K2Se2O7 (C2/c)
functional: r²SCAN
K-projected mean phonon frequency: 119 1/cm
Se-projected mean phonon frequency: 318 1/cm
O-projected mean phonon frequency: 427 1/cm

Ca₂NiMnO₆ (P312, #149)
functional: r²SCAN+U
Ca-projected mean phonon frequency: 219 1/cm
Ni-projected mean phonon frequency: 365 1/cm
Mn-projected mean phonon frequency: 351 1/cm
O-projected mean phonon frequency: 452 1/cm

Mn₂(SO₄)(OH)₂ (C2/c, #15)
functional: r²SCAN+U
Mn-projected mean phonon frequency: 180 1/cm
H-projected mean phonon frequency: 1693 1/cm
S-projected mean phonon frequency: 678 1/cm
O-projected mean phonon frequency: 473 1/cm

Ba3NF3 (P21/m)
functional: r²SCAN
Ba-projected mean phonon frequency: 96 1/cm
N-projected mean phonon frequency: 263 1/cm
F-projected mean phonon frequency: 194 1/cm

bixbyite neodymium oxide
functional: r²SCAN
Nd-projected mean phonon frequency: 146 1/cm
O-projected mean phonon frequency: 373 1/cm

Ti5CN4 (R-3m)
functional: r²SCAN
Ti-projected mean phonon frequency: 263 1/cm
C-projected mean phonon frequency: 627 1/cm
N-projected mean phonon frequency: 525 1/cm

GdNHBr (P6₃mc, #186)
functional: r²SCAN+rVV10
Gd-projected mean phonon frequency: 119 1/cm
N-projected mean phonon frequency: 470 1/cm
H-projected mean phonon frequency: 1483 1/cm
Br-projected mean phonon frequency: 109 1/cm

K3NaW2O8 (C2/c)
functional: r²SCAN
K-projected mean phonon frequency: 120 1/cm
Na-projected mean phonon frequency: 187 1/cm
W-projected mean phonon frequency: 189 1/cm
O-projected mean phonon frequency: 423 1/cm

Rb3Ru2Cl9 (P63/mmc)
functional: r²SCAN+rVV10
Rb-projected mean phonon frequency: 68 1/cm
Ru-projected mean phonon frequency: 211 1/cm
Cl-projected mean phonon frequency: 189 1/cm

Ba₂Mn(OH)₆ (P2₁/c, #14)
functional: r²SCAN+U
Ba-projected mean phonon frequency: 96 1/cm
Mn-projected mean phonon frequency: 181 1/cm
O-projected mean phonon frequency: 320 1/cm
H-projected mean phonon frequency: 1626 1/cm

zirconium disulfide (R3̄m, #166)
functional: r²SCAN+rVV10
Zr-projected mean phonon frequency: 153 1/cm
S-projected mean phonon frequency: 252 1/cm

Y₆ZrO₁₂ (R3̄, #148)
functional: r²SCAN
average phonon frequency ⟨ω⟩: 316 1/cm
Debye temperature θD from the average phonon frequency: 605 K
widest phononic band gap: 84 1/cm
zero-point energy: 58.7 meV per atom
heat capacity per unit mass at constant volume and 298 K: 0.471 J/(g K)